- PmAlH₆ (#166): HSE06 hybrid DFT (remark: 4f levels left out) theoretical Eg^dir 3.77 eV
- La₂Ti₂O₇ pyrochlore: HSE06 hybrid DFT theoretical Eg^dir 4.43 eV, theoretical band gap including spin-orbit coupling 4.42 eV; vs experiment: La2Ti2O7 (monoclinic perovskite, P21): band gap = 3.8 eV